Be2SnGeAs4 [I-4, #82], (001) biaxial strain, ε = +2% by HSE06 hybrid DFT → mean atomic volume 21 Å3/atom
Bi2IBr5 [P1, #1] by PET-OMAD-S+D3(BJ) (machine-learned potential) → formation energy -1.0 eV/atom
Nb6FeIr [Pm-3, #200] by r2SCAN meta-GGA → K_0 204 GPa
strontium gallate [P21/c, #14] by r2SCAN meta-GGA → total (electronic + ionic) dielectric constant 11 [measured: static permittivity = 9.2 (ceramic, microwave frequency, sintered at 1275 C)]
yttrium fluoride [P63/m, #176], O_F by r2SCAN with HSE06 band edges → no-phonon line energy for electron trapping by the defect in charge state 0 6.25 eV, structural relaxation energy after a defect of charge 0 captures an electron 1.91 eV, average vibrational quantum for electron capture by a centre of charge 0 43 meV, lower limit on the Huang–Rhys factor for electron capture by a center of charge 0 44.9, classical barrier for nonradiative electron capture in the 0 charge state 2.47 eV, emission peak energy for radiative electron capture in charge state 0 4.34 eV
cubic gallium phosphide, nearest-neighbor S_P–O_P pair by HSE06 hybrid DFT (remark: the host may rearrange around O_P–S_P(0)) → metastable (0/+1) level relative to the valence band maximum 0.58 eV, metastable (0/+1) level's depth below the conduction band minimum 1.66 eV
Ba2SnTe3 [C2/c], holes by r2SCAN + spin-orbit coupling → Seebeck coefficient S at room temperature and doping concentration 1e+18 cm⁻³ 685 μV K⁻¹, Seebeck coefficient S at room temperature and doping concentration 1e+19 cm⁻³ 487 μV K⁻¹, Seebeck coefficient S at room temperature and doping concentration 1e+20 cm⁻³ 293 μV K⁻¹, Seebeck coefficient S at room temperature and doping concentration 1e+21 cm⁻³ 114 μV K⁻¹
C14H16S4 [P-1, #2] by r2SCAN+rVV10 → energy spacing of the two uppermost valence bands 0.27 eV
Sr2TaWO6 [Fm-3m, #225] by r2SCAN+U → principal component of the electric field gradient at the tantalum site -0.45 ×10²¹ V/m², quadrupole asymmetry parameter for tantalum 0.00, magnitude of the Ta quadrupole coupling constant 34.6 MHz, highest nuclear quadrupole resonance frequency of tantalum 7.41 MHz, principal component of the electric field gradient at the oxygen site 2.29 ×10²¹ V/m², quadrupole asymmetry parameter for oxygen 0.16
Zn3HgS2Se2 [C2, #5] by DFT (PBEsol) → theoretical band-gap energy 0.9 eV
Zr3O2 [Amm2, #38] by DFT (PBEsol) → shear modulus of elasticity 84 GPa, Young's modulus of elasticity 215 GPa
KAuCd2 [R3m, #160], V_Cd^0, under cadmium-rich conditions by r2SCAN meta-GGA → defect formation energy 0.5 eV
full-Heusler Pd2HfSn by r2SCAN meta-GGA → mean atoms-in-molecules (AIM) basin volume for Pd 19.1 Å³, mean atoms-in-molecules (AIM) basin volume for Hf 13.5 Å³, mean atoms-in-molecules (AIM) basin volume for Sn 18.9 Å³
Ag2MnSnS4 [I-42m, #121] by r2SCAN meta-GGA → T_N 16 K, T_MFA 34 K, Weiss temperature θ_W -51 K
magnesium telluride [P6422, #181] by r2SCAN+rVV10 → mass density 4.25 g/cm³, energy relative to competing phases 85 meV/atom, cohesive energy (E_coh) 3.10 eV/atom [measured: MgTe (phase not stated): cohesive energy = 571 kJ/mol (heats of formation); MgTe (wurtzite, P63mc): density = 3.85 g/cm³]
WFeCo2 [P4/mmm, #123] by r2SCAN meta-GGA → magnitude of the Co quadrupole coupling constant 6.34 MHz, highest nuclear quadrupole resonance frequency of cobalt 1.33 MHz